Computed values

Calculations on the FeAu(101) surface [No. 123] with r2SCAN yield a meta-GGA (r2SCAN) adsorption energy for *O of -0.178 eV.